Simulation summary

[PBEsol+DMFT at 600 K with a fixed double counting, paramagnetic] trigonal FeGa3Pd (P3m1), double counting: fixed, bands: pbesol, kelvin: 600: paramagnetic DMFT band gap = 0.0 eV, effective mass enhancement from dynamical mean-field theory = 2.45, electronic specific heat coefficient γ per formula unit from dynamical mean-field theory = 31.1 mJ/(mol K²), maximum single-axis long-lived local moment of the paramagnetic phase from DMFT = 1.24 Bohr magnetons, largest unscreened (instantaneous) local moment along one axis within DMFT = 2.04 Bohr magnetons
[PBEsol+DMFT at 600 K with a fixed double counting, paramagnetic] FeCuZn (P4/nmm), double counting: fixed, bands: pbesol, kelvin: 600: paramagnetic DMFT band gap = 0.0 eV, effective mass enhancement from dynamical mean-field theory = 3.53, electronic specific heat coefficient γ per formula unit from dynamical mean-field theory = 36.6 mJ/(mol K²), DMFT persistent local moment = 1.53 Bohr magnetons, largest unscreened (instantaneous) local moment along one axis within DMFT = 2.21 Bohr magnetons
[PBEsol+DMFT at 600 K, paramagnetic] monoclinic O6Ti2V (P21), double counting: following, kelvin: 600: paramagnetic DMFT band gap = 0.4 eV, maximum single-axis long-lived local moment of the paramagnetic phase from DMFT = 0.96 Bohr magnetons, largest unscreened (instantaneous) local moment along one axis within DMFT = 1.54 Bohr magnetons
[PBEsol+DMFT at 600 K with a fixed double counting, paramagnetic] monoclinic Mg3N6Ti2V (C2/m), double counting: fixed, bands: pbesol, kelvin: 600: paramagnetic DMFT band gap = 0.0 eV, effective mass enhancement from dynamical mean-field theory = 1.87, electronic specific heat coefficient γ per formula unit from dynamical mean-field theory = 26.3 mJ/(mol K²), maximum single-axis long-lived local moment of the paramagnetic phase from DMFT = 0.73 Bohr magnetons, largest unscreened (instantaneous) local moment along one axis within DMFT = 1.69 Bohr magnetons
[PBEsol+DMFT at 600 K with a fixed double counting, paramagnetic] fcc CoH, double counting: fixed, kelvin: 600: paramagnetic DMFT band gap = 0.0 eV, maximum single-axis long-lived local moment of the paramagnetic phase from DMFT = 1.30 Bohr magnetons, largest unscreened (instantaneous) local moment along one axis within DMFT = 1.70 Bohr magnetons
[PBEsol+DMFT at 600 K with a fixed double counting, paramagnetic] tetragonal Co5Ga4 (I4/mmm), double counting: fixed, bands: pbesol, kelvin: 600: paramagnetic DMFT band gap = 0.0 eV, effective mass enhancement from dynamical mean-field theory = 2.30, electronic specific heat coefficient γ per formula unit from dynamical mean-field theory = 49.8 mJ/(mol K²), maximum single-axis long-lived local moment of the paramagnetic phase from DMFT = 0.79 Bohr magnetons, largest unscreened (instantaneous) local moment along one axis within DMFT = 1.56 Bohr magnetons
[PBEsol+DMFT at 600 K with a fixed double counting, paramagnetic] cubic FeNbSn (F-43m), double counting: fixed, bands: pbesol, kelvin: 600: paramagnetic DMFT band gap = 0.0 eV, effective mass enhancement from dynamical mean-field theory = 2.27, electronic specific heat coefficient γ per formula unit from dynamical mean-field theory = 28.0 mJ/(mol K²), maximum single-axis long-lived local moment of the paramagnetic phase from DMFT = 0.98 Bohr magnetons, largest unscreened (instantaneous) local moment along one axis within DMFT = 1.91 Bohr magnetons
[PBEsol+DMFT at 600 K with a fixed double counting, paramagnetic] tetragonal Co3Cu4Ni2Pd (P4/mmm), double counting: fixed, bands: pbesol, kelvin: 600: paramagnetic DMFT band gap = 0.0 eV, effective mass enhancement from dynamical mean-field theory = 2.20, electronic specific heat coefficient γ per formula unit from dynamical mean-field theory = 73.7 mJ/(mol K²), maximum single-axis long-lived local moment of the paramagnetic phase from DMFT = 0.90 Bohr magnetons, largest unscreened (instantaneous) local moment along one axis within DMFT = 1.66 Bohr magnetons
[r²SCAN+DMFT at 600 K with a fixed double counting, paramagnetic] tetragonal GaNi6Sn (P4/mmm): paramagnetic DMFT band gap = 0.0 eV, maximum single-axis long-lived local moment of the paramagnetic phase from DMFT = 0.20 Bohr magnetons
[r²SCAN+DMFT at 600 K with no U on the anions and a fixed double counting, paramagnetic] triclinic CoLa11NiSb10Te (P1), double counting: fixed, bands: r2scan, kelvin: 600: paramagnetic DMFT band gap = 0.0 eV, maximum single-axis long-lived local moment of the paramagnetic phase from DMFT = 1.19 Bohr magnetons, largest unscreened (instantaneous) local moment along one axis within DMFT = 1.63 Bohr magnetons
[r²SCAN+DMFT at 600 K with a fixed double counting, paramagnetic] orthorhombic CCr3Ge (Cmcm): paramagnetic DMFT band gap = 0.0 eV, largest unscreened (instantaneous) local moment along one axis within DMFT = 2.21 Bohr magnetons, maximum single-axis long-lived local moment of the paramagnetic phase from DMFT = 0.97 Bohr magnetons
[r²SCAN+DMFT at 600 K with a fixed double counting, paramagnetic] tetragonal HHfMnSi (P4/nmm), double counting: fixed, bands: r2scan, kelvin: 600: paramagnetic DMFT band gap = 0.0 eV, maximum single-axis long-lived local moment of the paramagnetic phase from DMFT = 1.77 Bohr magnetons, largest unscreened (instantaneous) local moment along one axis within DMFT = 2.46 Bohr magnetons